Computed values

Q: What does r²SCAN give for AgCN (space group R3m)?
A: The unit cell volume (hexagonal axes, 9 atoms) is 163.9 Å³.

Task: estimate the r²SCAN+rVV10 result for Si3B4O12 (space group P1).
Answer: unit cell volume 221.2 Å³, number of formula units Z 1 and volume per atom 11.64 Å³

Task: estimate the r²SCAN result for TaRuSi (space group Ima2).
Answer: unit cell volume (Z = 12) 522.7 Å³

Q: What does RPBE give for CsCl-type RuTi?
A: The unit cell volume (Z = 1) is 29.82 Å³ and the volume per atom is 14.91 Å³.

Q: What does r²SCAN-L give for SrTe2 (space group I4/mcm)?
A: The unit cell volume is 420.2 Å³ and the number of formula units Z is 4.

Task: estimate the r²SCAN result for GaZn4Ir8Si3 (space group P4/mmm).
Answer: unit cell volume 212.6 Å³ and number of atoms in the cell 16

Task: estimate the PET-OMat-S (machine-learned potential) result for SnPb5Se4S2 (space group P2/m).
Answer: unit cell volume 344.5 Å³, number of formula units Z 1 and volume per atom 28.70 Å³

Task: estimate the PET-OMAD-S (machine-learned potential) result for WRuCN (space group Pmn2_1).
Answer: unit cell volume (Z = 2) 81.29 Å³